At the r²SCAN+rVV10 level, RbNdSe2(0001) grown on MoSe2(0001) shows a separation work of 0.230 J/m², a shortest interatomic distance across the interface of 3.47 Å and an interface dipole of -2.06 eV.

According to r²SCAN+rVV10, L12 ZrAl3 (space group Pm-3m) (partner: Al(001)) has a DFT (r2SCAN+rVV10) work of adhesion to the aluminum (001) surface of 2.40 J/m² and a ratio of work of adhesion to work of cohesion for the interface with Al(001) (DFT, r2SCAN+rVV10) of 0.98.

At the r²SCAN level, Sn6Ge5Si (space group P3m1) (-2.4% biaxial strain in the (0001) plane) shows a unit-cell edge length a of 4.198 Å, a c lattice constant of 21.69 Å, a density ρ of 5.537 g/cm3, an average nearest-neighbor distance of 2.590 Å, a min. Ge–1NN distance of 2.488 Å and a longest Ge bond length in the first coordination shell of 2.652 Å.

At the PET-OMat-S (machine-learned potential) level, RhCo7 (space group Fm-3m) (+4.5% biaxial strain in the (001) plane) shows a volume per atom of 12 Å^3/atom.

At the r²SCAN level, La2O8S2Ta3 (space group Pnnm, No. 58) shows a compression modulus of 149 GPa.

According to PBEsol, BaFe2Si (space group P63/mmc, No. 194) (remark: without LO-TO splitting) has a highest-frequency Γ mode without LO–TO splitting of 432 cm-1.

At the r²SCAN level, LaPSeSr (space group R3m, No. 160) shows a calculated widest band gap in the vicinity of the Fermi level of 1.323 eV and a calculated HOMO-LUMO gap of 1.323 eV.

At the r²SCAN level, interstitial Cu in amorphous ZrSiO4 (mean over sites) (remark: the same calculation in HSE06 failed its lab check; a learned potential made the glass) shows a (3+/2+) triple donor level above the valence band of -0.26 eV, a (2+/1+) double donor level above the valence band of 1.13 eV, a (1+/0) donor level above the valence band of 3.91 eV, a (0/1-) acceptor level above the valence band of 3.64 eV and a (1+/1-) transition level above the valence band of 3.78 eV.

According to r²SCAN, Ga2Mg8Rh (space group C2/m, No. 12) (remark: metallic, and in good metals electrons carry most of the heat) has a bulk-to-shear modulus ratio of 1.74, a speed of longitudinal sound waves of 5.25 km/s, a transverse elastic wave velocity vt of 3.00 km/s, an average speed of sound of 3.33 km/s, a Debye temperature (ΘD) of 369 K and a κL,min of 0.87 W m-1 K-1.

At the r²SCAN+rVV10 level, Ba2CeCdSe5 (space group Cmc21) shows a volume per atom of 30 Å^3/atom.

At the r²SCAN level, LiNbRuSn (space group F-43m) shows a closest Li–Nb contact distance of 2.73 Å, a closest Li–Sn contact distance of 2.73 Å and a closest Nb–Ru contact distance of 2.73 Å.

According to r²SCAN+rVV10, NbRu(101) grown on LaSF(001) has a shortest interatomic distance across the interface of 2.37 Å and an interface dipole of 0.11 eV.